* orthorhombic RbN$_2$ (space group #71): r2SCAN meta-GGA formation energy -0.17 eV per atom
* orthorhombic ordered In$_{0.875}$Al$_{0.125}$P$_{0.5}$As$_{0.5}$ (space group #35), neutral V$_{As}$ (next to 4 In), 32-atom supercell: r2SCAN meta-GGA mean outward shift of the defect site's first shell of neighbours -0.205 Å, largest shift of a host atom 0.669 Å